Simulation summary

## Pd3Au8 (space group C2/m)
DFT (PBEsol) results
cell volume V: 357.7 Å³
number of formula units Z: 2

## AsP3 (space group P-3m1)
r²SCAN+D3(BJ) results
conventional cell volume: 177.7 Å³
number of atoms in the cell: 8

## Mg2MnI6 (space group C2/m)
r²SCAN+rVV10 results
unit cell volume (Z = 2): 613.5 Å³

## MgYCu2 (space group P6_3/mmc)
SOGGA11 results
cell volume: 159.5 Å³
number of atoms in the cell: 8

## K4Pd2S3O3 (space group Cm)
r²SCAN+rVV10 results
cell volume: 453.5 Å³
number of atoms in the cell: 24
volume per atom: 18.90 Å³

## Zr4BN2 (space group P4_122)
r2SCAN meta-GGA results
volume of the unit cell (28 atoms): 416.1 Å³

## RuCrO4 (space group Cmmm)
r²SCAN+rVV10 results
remark: doubtful
volume of the conventional unit cell: 119.8 Å³
number of formula units Z: 2

## LaRu2SiN (space group Cmcm)
DFT (PBEsol) results
cell volume V (Z = 4): 306.6 Å³
volume per atom: 15.33 Å³

## Ti3O (space group R32)
GFN1-xTB (tight binding) results
conventional cell volume (hexagonal axes, 48 atoms): 672.5 Å³

## rocksalt vanadium monohydride (space group Fm-3m)
DFT (PBE) results
cell volume V: 61.43 Å³
number of formula units Z: 4

## ordered Si0.5Ge0.5 (space group P1)
DFT-LDA results
cell volume V (8 atoms): 148.4 Å³

## AlInMnNi (space group P4/mmm)
DFT-LDA results
cell volume V: 107.1 Å³
number of atoms in the cell: 8